| Formula | Space group | Theory | Swelling on filling with H [%] | Mean binding energy of H in the voids [eV] | H atoms taken up per formula unit | Energy above rivals once filled with H [meV per atom] | Volume that each H atom adds [Å³] |
|---|---|---|---|---|---|---|---|
| FeCo3B4 | Pm, #6 | r2SCAN | 3.8 | -1.20 | 1 | 157 | 2.36 |